Calculated properties

r2SCAN run on tetragonal Mn2Co2Ir2AlSi (space group P-4m2) finished: Mn 3d PDOS per atom integrated over occupied states = 5.7, manganese 3d band centre (filled states only, Fermi level at zero) = -2.48 eV, Co 3d PDOS per atom integrated over occupied states = 7.9, cobalt 3d band centre (filled states only, Fermi level at zero) = -1.86 eV, Ir 5d PDOS per atom integrated over occupied states = 8.2, iridium 5d band centre (filled states only, Fermi level at zero) = -3.52 eV
r2SCAN+U run on KWO(P2O7) (space group P21/c) finished: K 3p PDOS per atom integrated over occupied states = 6.0, occupied K 3p band center relative to the valence band maximum = -12.31 eV, W 5d PDOS per atom integrated over occupied states = 3.3, occupied W 5d band center relative to the valence band maximum = -4.84 eV, P 3p PDOS per atom integrated over occupied states = 1.1, occupied P 3p band center relative to the valence band maximum = -6.95 eV
r2SCAN run on orthorhombic Ca3Au4Zn4 (space group Immm) finished: Au 5d PDOS per atom integrated over occupied states = 9.8, gold 5d band centre (filled states only, Fermi level at zero) = -4.87 eV, Zn 3d PDOS per atom integrated over occupied states = 10, zinc 3d band centre (filled states only, Fermi level at zero) = -7.54 eV
r2SCAN+rVV10 run on C14H8ClCuN4 (space group P2/c) finished: H 1s PDOS per atom integrated over occupied states = 0.6, occupied H 1s band center relative to the valence band maximum = -7.58 eV, Cl 3p PDOS per atom integrated over occupied states = 5.6, occupied Cl 3p band center relative to the valence band maximum = -4.08 eV